DFT results

1. Sc5Si4 [P41212, No. 92]: r²SCAN, harmonic, at constant volume harmonic heat capacity at 298 K by r2SCAN 201.6 J/(mol K)
2. TiSbTe [Immm]: r²SCAN energy above hull 38 meV/atom, cohesive energy 3.75 eV/atom, states at Fermi level 0.15 per eV per atom, unenhanced Sommerfeld coefficient 1.05 mJ/(mol K²), density 7.05 g/cm³, formation energy with spin-orbit coupling -0.582 eV/atom
3. Zn2Pd4Ca [Fmmm, No. 69]: r²SCAN energy above hull 98 meV/atom, cohesive energy 3.61 eV/atom, states at Fermi level 0.27 per eV per atom, unenhanced Sommerfeld coefficient 4.34 mJ/(mol K²), density 8.55 g/cm³
4. Al2RuTi [F-43m, No. 216]: r²SCAN lowest optical phonon at the zone centre (negative if imaginary) 193.9 cm⁻¹, mean linear thermal expansion coefficient at 300 K 8.835 10⁻⁶/K, mean Grüneisen parameter at 300 K 1.840, heat capacity at constant pressure at 300 K 88.20 J/(mol K), entropy at 298.15 K 94.72 J/(mol K)
5. BaCa2Mg3 [P4/mmm]: r²SCAN energy above hull 37 meV/atom, cohesive energy 1.95 eV/atom, states at Fermi level 0.95 per eV per atom, unenhanced Sommerfeld coefficient 13.38 mJ/(mol K²), density 2.32 g/cm³
6. Zn3Au3Mg [R-3, No. 148]: r²SCAN energy above hull 22 meV/atom, cohesive energy 2.65 eV/atom, states at Fermi level 0.25 per eV per atom, unenhanced Sommerfeld coefficient 4.20 mJ/(mol K²), density 11.18 g/cm³, formation energy with spin-orbit coupling -0.323 eV/atom
7. SnCuSc [F-43m, No. 216]: r²SCAN energy above hull 0.0 meV/atom, cohesive energy 4.33 eV/atom, states at Fermi level 0.14 per eV per atom, unenhanced Sommerfeld coefficient 1.02 mJ/(mol K²), density 6.34 g/cm³, formation energy with spin-orbit coupling -0.607 eV/atom
8. InAu4Ca [Cmmm, No. 65]: r²SCAN energy above hull 68 meV/atom, cohesive energy 3.48 eV/atom, states at Fermi level 0.31 per eV per atom, unenhanced Sommerfeld coefficient 4.44 mJ/(mol K²), density 13.12 g/cm³, formation energy with spin-orbit coupling -0.444 eV/atom
9. AlAg3La3 [C2/m, No. 12]: r²SCAN energy above hull 49 meV/atom, cohesive energy 3.72 eV/atom, states at Fermi level 0.96 per eV per atom, unenhanced Sommerfeld coefficient 15.82 mJ/(mol K²), density 6.73 g/cm³
10. PbZr3C2 MAX phase: r²SCAN energy above hull 0.0 meV/atom, cohesive energy 6.75 eV/atom, states at Fermi level 0.28 per eV per atom, unenhanced Sommerfeld coefficient 3.90 mJ/(mol K²), density 8.33 g/cm³, formation energy with spin-orbit coupling -0.901 eV/atom
11. ZnNi2Nb [Pmmn, No. 59]: r²SCAN energy above hull 35 meV/atom, cohesive energy 4.53 eV/atom, states at Fermi level 0.55 per eV per atom, unenhanced Sommerfeld coefficient 5.16 mJ/(mol K²), density 8.87 g/cm³
12. GaCuSeS [Cc, No. 9]: r²SCAN isochoric heat capacity (50 K) 28.8 J/(mol K), isochoric heat capacity (100 K) 58.4 J/(mol K), isochoric heat capacity (200 K) 84.0 J/(mol K), isochoric heat capacity (298 K) 92.0 J/(mol K), isochoric heat capacity (600 K) 97.6 J/(mol K), isochoric heat capacity (1000 K) 99.2 J/(mol K)
13. Zn2AgZr3 [P4/mmm, No. 123]: r²SCAN energy above hull 56 meV/atom, cohesive energy 4.01 eV/atom, states at Fermi level 0.54 per eV per atom, unenhanced Sommerfeld coefficient 7.68 mJ/(mol K²), density 7.49 g/cm³
14. AuSn2 with Ga on 8 of 16 Sn sites: r²SCAN volume change on forming from the elements 2.25 %, heat of formation -0.164 eV/atom, energy above competing phases 0.035 eV/atom
15. Y2NiP2 [P63/mmc]: r²SCAN energy above hull 17 meV/atom, cohesive energy 5.47 eV/atom, states at Fermi level 0.31 per eV per atom, unenhanced Sommerfeld coefficient 3.60 mJ/(mol K²), density 5.19 g/cm³
16. beta-NiC2O4: r²SCAN+U isochoric heat capacity (50 K) 11.9 J/(mol K), isochoric heat capacity (100 K) 39.2 J/(mol K), isochoric heat capacity (200 K) 78.4 J/(mol K), isochoric heat capacity (298 K) 101.5 J/(mol K), isochoric heat capacity (600 K) 139.3 J/(mol K), isochoric heat capacity (1000 K) 158.2 J/(mol K)